Calculated properties

Compound & Symmetry & Method & Pd 4d orbital occupancy per atom & Normalized first moment of the occupied Pd 4d projected density of states about E$_F$ [eV] & Au 5d orbital occupancy per atom & Normalized first moment of the occupied Au 5d projected density of states about E$_F$ [eV] & Si 3p orbital occupancy per atom & Normalized first moment of the occupied Si 3p projected density of states about E$_F$ [eV] \\
\hline
Au1 Pd5 Si1 & No. 123 & r²SCAN & 9.4 & -2.75 & 9.7 & -4.11 & 2.5 & -4.60 \\